r²SCAN gives Mg3Au2Al5 (space group P21/m) a cell volume V (Z = 4) of 734.8 Å³.